- cubic WTa in Pm-3m: DFT (PBEsol) K$_0$ 267 GPa